Rb$_5$As$_2$Br$_2$ (#64) was studied in r2SCAN+rVV10, where its distance to the next valence band of its spin equals 0.13 eV.